Calculated properties

crystal  theory  remark  result
IrTe$_{2}$/ZnO(10$\bar{1}$0) Schottky contact  r2SCAN with HSE06 band edges  this method failed its lab check  electron barrier 0.76 eV; hole barrier 1.74 eV
Pt$_{3}$Sn(111)/corundum-structured Al$_{2}$O$_{3}$(01$\bar{1}$2) stack  r2SCAN+rVV10 with HSE06 band edges  -  electron barrier 4.50 eV
ScAlN$_{2}$(010) [Pmc2$_{1}$] [wurtzite (10-10)] with a HoTe(100) [Fm$\bar{3}$m] overlayer  r2SCAN+rVV10 with HSE06 band edges  this method failed a lab check: a barrier's change between two metals on one substrate; 4f levels left out  electron barrier 1.14 eV; hole barrier 3.06 eV
GaN channel with an a-Hf$_{0.8}$Nb$_{0.2}$O$_{2.1}$ dielectric  r2SCAN with hybrid band edges  a learned potential made the glass; this method failed a lab check: barrier for electrons  electron barrier 1.456 eV
PtS$_{2}$(0001) [P$\bar{3}$m1] with a LiPd(0001) [P$\bar{6}$m2] overlayer  r2SCAN+rVV10 with HSE06 band edges  this method failed a lab check: a barrier's change between two metals on one substrate  electron barrier 0.62 eV; hole barrier 0.58 eV
Sn(100)/AlF$_{3}$(11$\bar{2}$0) stack  r2SCAN+rVV10 with HSE06 band edges  -  electron barrier 1.91 eV
GeSe(100) [Pnma] with a TaO$_{2}$(100) [P4$_{2}$/mnm] overlayer  r2SCAN+rVV10 with HSE06 band edges  this method failed a lab check: a barrier's change between two metals on one substrate  electron barrier 0.673 eV; hole barrier 0.658 eV
ScSi/Si(110) Schottky contact  r2SCAN with HSE06 band edges  -  electron barrier 0.430 eV; hole barrier 0.689 eV
GaN channel with an a-Ti$_{0.7}$Si$_{0.3}$O$_{1.22}$N$_{0.52}$ dielectric  r2SCAN with hybrid band edges  a learned potential made the glass; this method failed a lab check: barrier for electrons  electron barrier 0.591 eV
TaAl$_{3}$/AlGaAs$_{2}$(110) Schottky contact  r2SCAN with HSE06 band edges  this method failed its lab check  electron barrier 0.66 eV; hole barrier 1.08 eV
I4/mcm CuAl2(110) on F-43m BAs(110)  r2SCAN+rVV10 with HSE06 band edges  this method failed a lab check: a barrier's change between two metals on one substrate  electron barrier 1.55 eV; hole barrier 0.209 eV
TaSn$_{2}$/SiGe(110) Schottky contact  r2SCAN with HSE06 band edges  this method failed its lab check  electron barrier 0.71 eV; hole barrier 0.32 eV
Pm-3m TmTl(110) on Fm-3m Rb2Te(110), fit 3  r2SCAN+rVV10 with HSE06 band edges  this method failed a lab check: a barrier's change between two metals on one substrate; 4f levels left out  electron barrier 0.137 eV; hole barrier 2.38 eV
TiP$_{2}$S$_{6}$(110) [Fdd2] with a WB(001) [I4$_{1}$/amd] overlayer  r2SCAN+rVV10 with HSE06 band edges  this method failed a lab check: a barrier's change between two metals on one substrate  electron barrier 0.678 eV; hole barrier 1.65 eV
ZrSiSe/ML MoSe$_{2}$ contact  r2SCAN+rVV10 with HSE06 band edges  this method failed a lab check: a barrier's change between two contacts, against spectra  electron barrier 1.20 eV; hole barrier 0.605 eV
ReO3 on AlGaN2(000-1)  r2SCAN with HSE06 band edges  this method failed its lab check  electron barrier 3.04 eV; hole barrier 1.15 eV
RhF$_{3}$(01$\bar{1}$2) [R$\bar{3}$c] with a SrAg$_{5}$(11$\bar{2}$1) [P6/mmm] overlayer  r2SCAN+rVV10 with HSE06 band edges  this method failed a lab check: a barrier's change between two metals on one substrate  electron barrier 1.59 eV; hole barrier 1.61 eV
SrO(100) [Fm$\bar{3}$m] with an Au(111) [Fm$\bar{3}$m] overlayer  r2SCAN+rVV10 with HSE06 band edges  this method failed a lab check: a barrier's change between two metals on one substrate  electron barrier 3.15 eV; hole barrier 1.62 eV
VSb$_{2}$/4H-SiC(0001) Schottky contact  r2SCAN with HSE06 band edges  this method failed its lab check  electron barrier 1.10 eV; hole barrier 2.04 eV
YPd$_{3}$/SiGe(100) Schottky contact  r2SCAN with HSE06 band edges  this method failed its lab check  electron barrier 0.64 eV; hole barrier 0.40 eV
Cu$_{3}$TaS$_{4}$(110) [P$\bar{4}$3m] with a Co$_{2}$MnAl(110) [Fm$\bar{3}$m] overlayer  r2SCAN+rVV10 with HSE06 band edges  this method failed a lab check: a barrier's change between two metals on one substrate  electron barrier 1.40 eV; hole barrier 1.44 eV
MoSe$_{2}$(0001) [P6$_{3}$/mmc] with a SrNbO$_{3}$(010) [Pnma] overlayer  r2SCAN+rVV10 with HSE06 band edges  this method failed a lab check: a barrier's change between two metals on one substrate  electron barrier 0.46 eV; hole barrier 0.94 eV
CdSe(10$\bar{1}$0) [P6$_{3}$mc] with a Ta$_{2}$Se(001) [P4/nmm] overlayer  r2SCAN+rVV10 with HSE06 band edges  this method failed a lab check: a barrier's change between two metals on one substrate  electron barrier -0.207 eV; hole barrier 1.66 eV
As$_{2}$S$_{3}$(010) [P2$_{1}$/c] with a WSi$_{2}$(101) [I4/mmm] overlayer  r2SCAN+rVV10 with HSE06 band edges  this method failed a lab check: a barrier's change between two metals on one substrate  electron barrier 0.94 eV; hole barrier 1.76 eV